At the r2SCAN meta-GGA level, Zr₆TaZn₅ (Immm, orthorhombic) shows a nearest-neighbour bond length d(Zr–Zn) of 2.85 Å and a nearest-neighbour bond length d(Zr–Ta) of 2.91 Å.

At the r2SCAN meta-GGA level, K₃RbAg₂Sb₂ (Pm, monoclinic) (remark: without LO-TO splitting) shows a top zone-centre optical mode of 190 cm^-1.

According to r²SCAN+U+rVV10, Mn₂Sn₂O₅ (Cmcm, orthorhombic) has a mean atomic volume of 13.5 A^3/atom.

According to rigid-ion Morse (force field), CaZn₇O₈ (P3m1, trigonal) has a lowest optical-branch frequency at the BZ center (negative for an imaginary mode) of 89.13 cm^-1.